Simulation summary

Q: What does PET-OMat-S (machine-learned potential) give for ordered Mg0.2Cd0.4Zn0.4Se in Imm2, orthorhombic?
A: The softest optical mode frequency at q = 0 (negative if unstable) is 37.07 cm^-1, the orientation-averaged phonon thermal conductivity at 300 K is 5.308 W/mK and the orientation-averaged phonon thermal conductivity at 300 K for isotopically pure material is 5.433 W/mK.

Task: estimate the MACE-MPA-0+D3(BJ) (machine-learned potential) result for downeyite (SeO2).
Answer: softest optical mode frequency at q = 0 (negative if unstable) 33.30 cm^-1

Q: What does HSE06 give for NiB2 in Pmmn, orthorhombic?
A: The softest optical mode frequency at q = 0 (negative if unstable) is 125.4 cm^-1.

Q: What does PET-MAD-S 1.6 (machine-learned potential) give for Ga2AgLiS4 in I-4, tetragonal?
A: The softest optical mode frequency at q = 0 (negative if unstable) is 60.57 cm^-1.

Task: estimate the PBEsol result for Ba2Bi2O7 in Imma.
Answer: softest optical mode frequency at q = 0 (negative if unstable) 41.99 cm^-1

Task: estimate the HISS result for CdInLa2 in P4/mmm, tetragonal.
Answer: softest optical mode frequency at q = 0 (negative if unstable) 78.98 cm^-1

Task: estimate the PBEsol result for Zn2La2AsSbO2 in P4mm, tetragonal ((001) biaxial strain, ε = +1.6%).
Answer: softest optical mode frequency at q = 0 (negative if unstable) 50.60 cm^-1

Q: What does MACE-MPA-0 (machine-learned potential) give for Ga4PN2Sb in P-4m2, tetragonal?
A: The softest optical mode frequency at q = 0 (negative if unstable) is 44.10 cm^-1.